CrZrSe4 in P2/m | r2SCAN+rVV10 | saturation magnetisation μ_0M_s: 0.20 T | P(EF): 50 %
Mg5Rh2Au in #55 | r2SCAN | absorption cross section per particle volume (C_abs/V) for a small sphere immersed in water, 400 to 700 nm: 19 μm²/μm³ | absorption cross section per particle volume (C_abs/V) for a small sphere immersed in water, 700 to 1350 nm: 6.3 μm²/μm³
CuIr2O5 in Pmma | r2SCAN | maximum local magnetic moment: 0.55 μ_B | saturation magnetisation μ_0M_s: 0.00 T | absolute value of the spin polarization at EF: 0.00 % | energy change from FM to the most stable non-FM ordering: -40 meV per magnetic atom
FeTaTe3 in #11, neutral tellurium vacancy, 2e (0.79, 0.25, 0.0), Te-rich environment | r2SCAN+rVV10 | ΔEf: 2.40 eV